| compound | space group | functional | bulk modulus [GPa] | observed |
|---|---|---|---|---|
| Pt4Mg3Al | I4/mmm | SevenNet-0 (machine-learned potential) | 139 | - |
| Fe10AlB3 | Fm-3m | r²SCAN | 187 | - |
| RbLiTe | P4/nmm | r²SCAN+rVV10 | 21 | - |
| Ga4RuNi2Sr | R-3m | r²SCAN | 88 | - |
| In2Mo2O7 | I-4 | r²SCAN+U | 143 | - |
| W2Nb2Ta | I4/mmm | r²SCAN | 229 | - |
| Mg3O7C2 | I-42m | r²SCAN | 78 | - |
| Cs2MnCl5 | P4/mmm | r²SCAN+U+rVV10 | 15 | - |
| Cu4PtTi | F-43m | PET-OMat-S (machine-learned potential) | 159 | - |
| AlPt12Cr3 | P4/mmm | r²SCAN | 240 | - |
| BeB2 (beryllium diboride) | Cmcm | r²SCAN | 176 | BeB2 (P6/mmm): bulk modulus = 163 GPa (ceramic, contains a small amount of Be2B, sample density 2.25 g/cm3) |
| Rh3TiLa2P4 | P-4m2 | r²SCAN | 141 | - |
| CuAuCa2 | P4/mmm | HSE | 41 | - |
| ordered Ba0.5Ca0.5Te | P4/mmm | GGA-PBEsol | 35 | - |
| AuAgCaBa | Amm2 | r²SCAN | 34 | - |
| AlW4Se8 | F-43m | r²SCAN | 91 | - |